{"compound": "tetragonal BaAg2SnS4", "space_group": "I-42m", "method": "HSE06", "cell volume V [Å³]": 405.6, "number of formula units Z": 2}
{"compound": "tetragonal BaWO4", "method": "r²SCAN+U", "cell volume (24 atoms) [Å³]": 404.2}
{"compound": "rhombohedral Pb3SnSTe3", "space_group": "R3m", "method": "r²SCAN", "volume of the conventional unit cell (hexagonal axes) [Å³]": 768.5, "number of atoms in the cell": 24, "volume per atom [Å³]": 32.02}
{"compound": "LiLaO", "space_group": "P4/nmm", "method": "vdW-DF3-opt2", "conventional cell volume [Å³]": 103.9, "number of formula units Z": 2}
{"compound": "MgAl2Se4", "space_group": "P-42m", "method": "PET-MAD-S 1.6+D3(BJ) (machine-learned potential)", "conventional cell volume (7 atoms) [Å³]": 173.0, "volume per atom [Å³]": 24.72}
{"compound": "Al3P2As", "space_group": "Imm2", "method": "r²SCAN", "unit-cell volume (Z = 2) [Å³]": 256.0}
{"compound": "rhombohedral In5P3As2", "space_group": "R3m", "method": "PBEsol+D3(BJ)", "volume of the unit cell (hexagonal axes) [Å³]": 786.5, "number of atoms in the cell": 30}
{"compound": "tetragonal KSc2F7", "space_group": "I4/mmm", "method": "r²SCAN", "volume of the unit cell (Z = 2) [Å³]": 258.0}
{"compound": "tetragonal BaCaGa", "space_group": "P4/nmm", "method": "r²SCAN", "volume of the conventional unit cell [Å³]": 215.8, "number of atoms in the cell": 6, "volume per atom [Å³]": 35.97}
{"compound": "orthorhombic GdCo2IrPt2", "space_group": "Imma", "method": "HSE06", "remark": "doubtful: the cell isn't fully relaxed", "unit cell volume [Å³]": 410.8, "number of formula units Z": 4}
{"compound": "trigonal Ga2Al2P3Sb", "space_group": "P3m1", "method": "r²SCAN", "unit cell volume [Å³]": 179.1, "number of atoms in the cell": 8}
{"compound": "tetragonal HfFe4Ge6", "space_group": "I-42m", "method": "PBEsol", "unit cell volume [Å³]": 316.0, "number of formula units Z": 2, "volume per atom [Å³]": 14.37}
{"compound": "rhombohedral InAlPAs", "space_group": "R3m", "method": "r²SCAN", "cell volume V (hexagonal axes) [Å³]": 290.8, "number of formula units Z": 3}
{"compound": "trigonal In2Al2AsP3", "space_group": "P3m1", "method": "GFN1-xTB (tight binding)", "cell volume V [Å³]": 189.6, "number of formula units Z": 1}
{"compound": "trigonal Mg2ZnAs2", "space_group": "P3m1", "method": "PBEsol", "volume of the conventional unit cell [Å³]": 98.95, "number of atoms in the cell": 5, "volume per atom [Å³]": 19.79}
{"compound": "orthorhombic AgZnCl3", "space_group": "Cmc2_1", "method": "PET-MAD-S 1.6+D3(BJ) (machine-learned potential)", "unit cell volume (Z = 4) [Å³]": 475.9}